Computed values

Q: What does r²SCAN+rVV10 with HSE06 band edges give for magnesium incorporated on the scandium sublattice in scandium(III) telluride in Fddd (16g site at (0.12, 0.12, 0.37), under growth conditions most favorable to the defect)?
A: The formation energy (charge 0, Fermi level at VBM) is 0.46 eV and the formation energy (charge -1, Fermi level at VBM) is 0.47 eV.

Task: estimate the r²SCAN with HSE06 band edges result for chromium incorporated on the tin sublattice in LiNbO3-type zinc metastannate in R3c (defect formation energy minimized over growth conditions).
Answer: formation energy (charge +2, Fermi level at VBM) -1.65 eV and formation energy (charge -1, Fermi level at VBM) 3.17 eV

Q: What does r²SCAN with HSE06 band edges give for Si on Ga's site in La3GaO6 in Cmc21 (in the growth that favours it most) (remark: further charges may be stable)?
A: The formation energy (charge +1, Fermi level at VBM) is -3.34 eV.

Q: What does r²SCAN with HSE06 band edges give for titanium incorporated on the aluminum sublattice in wurtzite aluminum arsenide (defect formation energy minimized over growth conditions)?
A: The formation energy (charge +1, Fermi level at VBM) is 0.82 eV, the formation energy (charge 0, Fermi level at VBM) is 1.72 eV, the formation energy (charge -1, Fermi level at VBM) is 3.42 eV and the formation energy (charge -2, Fermi level at VBM) is 6.43 eV.

Task: estimate the r²SCAN with HSE06 band edges result for interstitial Ge in Pb3GeO5 in P21 (in the growth that favours it most) (remark: further charges may be stable).
Answer: formation energy (charge +4, Fermi level at VBM) -4.36 eV, formation energy (charge +3, Fermi level at VBM) -2.43 eV, formation energy (charge +2, Fermi level at VBM) -1.38 eV, formation energy (charge +1, Fermi level at VBM) 1.28 eV and formation energy (charge 0, Fermi level at VBM) 3.38 eV

Q: What does r²SCAN+rVV10 with HSE06 band edges give for cadmium on the tellurium site in cadmium telluromolybdate in P-421m (defect formation energy minimized over growth conditions)?
A: The formation energy (charge 0, Fermi level at VBM) is 3.77 eV, the formation energy (charge -1, Fermi level at VBM) is 5.82 eV and the formation energy (charge -2, Fermi level at VBM) is 7.20 eV.

Task: estimate the r²SCAN with HSE06 band edges result for aluminum incorporated on the tin sublattice in ordered ZnSn0.5Si0.5N2 in Pmn21 (host decomposition products as atomic reservoirs) (remark: further charges may be stable).
Answer: formation energy (charge -1, Fermi level at VBM) 2.13 eV

Q: What does r²SCAN+rVV10 with HSE06 band edges give for S on P's site in BaP4Te2 in Pnma (site 4c at 0.1 0.25 0.67, in the growth that favours it most) (remark: further charges may be stable)?
A: The formation energy (charge +1, Fermi level at VBM) is 0.46 eV, the formation energy (charge 0, Fermi level at VBM) is 1.50 eV and the formation energy (charge -1, Fermi level at VBM) is 2.35 eV.

Q: What does r²SCAN+rVV10 with HSE06 band edges give for Mg on As's site in anorpiment (As2S3) in P-1 (site 2i at 0.06 0.14 0.33, in the growth that favours it most)?
A: The formation energy (charge +1, Fermi level at VBM) is 0.80 eV and the formation energy (charge -1, Fermi level at VBM) is 2.75 eV.

Q: What does r²SCAN+rVV10 with HSE06 band edges give for Te vacancy in SrAgScTe3 in Pnma (site 4c at 0.4 0.25 0.06, in the growth that favours it most) (remark: further charges may be stable)?
A: The formation energy (charge +2, Fermi level at VBM) is 1.77 eV.

Task: estimate the r²SCAN with HSE06 band edges result for interstitial N in ScGa7N8 in Cm (in the growth that favours it most).
Answer: formation energy (charge +2, Fermi level at VBM) 2.11 eV, formation energy (charge +1, Fermi level at VBM) 3.16 eV, formation energy (charge 0, Fermi level at VBM) 4.76 eV and formation energy (charge -1, Fermi level at VBM) 7.40 eV

Task: estimate the r²SCAN with HSE06 band edges result for Al on Ge's site in Mg2GeO4 in Fd-3m (in the growth that favours it most) (remark: further charges may be stable).
Answer: formation energy (charge -1, Fermi level at VBM) 3.36 eV

Task: estimate the r²SCAN with HSE06 band edges result for an oxygen-site vacancy in strontium zirconate in Pnma (4c site (0.48, 0.25, 0.57), most favorable growth conditions for this defect) (remark: further charges may be stable).
Answer: formation energy (charge +2, Fermi level at VBM) -7.01 eV, formation energy (charge +1, Fermi level at VBM) -3.41 eV and formation energy (charge 0, Fermi level at VBM) 1.15 eV

Task: estimate the r²SCAN+rVV10 with HSE06 band edges result for a sulfur-site vacancy in RbPaS3 in Pm-3m (defect formation energy minimized over growth conditions) (remark: further charges may be stable).
Answer: formation energy (charge +2, Fermi level at VBM) -0.75 eV and formation energy (charge +1, Fermi level at VBM) 0.37 eV

Task: estimate the r²SCAN with HSE06 band edges result for interstitial titanium in LN-type zinc metatitanate (defect formation energy minimized over growth conditions) (remark: further charges may be stable).
Answer: formation energy (charge +3, Fermi level at VBM) -6.88 eV and formation energy (charge +2, Fermi level at VBM) -3.56 eV

Task: estimate the r²SCAN+rVV10 with HSE06 band edges result for an indium-site vacancy in CdIn4As4S in R3m (Wyck. 3a, frac. coords. 0 0 0.4, most defect-favoring growth limit) (remark: further charges may be stable).
Answer: formation energy (charge -2, Fermi level at VBM) 2.92 eV and formation energy (charge -3, Fermi level at VBM) 3.59 eV